We ran vdW-DF2 on Pd5Zn (space group C2/m) and found that its unit-cell volume (Z = 2) is 200.4 Å³ and its volume per atom is 16.70 Å³.
When AlVCl6 (space group R-3) is calculated with PET-OMat-S (machine-learned potential), the unit cell volume (hexagonal axes) is 515.6 Å³ and the number of formula units Z is 3.